Simulation summary

Task: estimate the DFT-r2SCAN result for tetragonal Ge2YZn2 (No. 139).
Answer: hyperbolic bandwidth 0.00 eV, C*ab 1, lightness L* 81, colour coordinate a* -1, colour coordinate b* 0.00 and smallest eigenvalue of the plasma frequency tensor 4.98 eV

Task: estimate the DFT-r2SCAN result for hexagonal CaInPd (No. 189).
Answer: hyperbolic bandwidth 0.00 eV, C*ab 17, lightness L* 83, colour coordinate a* 5, colour coordinate b* 16 and smallest eigenvalue of the plasma frequency tensor 4.49 eV

Task: estimate the DFT-r2SCAN result for orthorhombic BLi2 (No. 63).
Answer: hyperbolic bandwidth 0.64 eV, C*ab 5, lightness L* 74, colour coordinate a* 4, colour coordinate b* 2 and smallest eigenvalue of the plasma frequency tensor 2.57 eV

Q: What does DFT-r2SCAN give for Heusler Pd2SnY?
A: The hyperbolic bandwidth is 0.00 eV, the C*ab is 31, the lightness L* is 78, the colour coordinate a* is -5, the colour coordinate b* is 31 and the smallest eigenvalue of the plasma frequency tensor is 4.56 eV.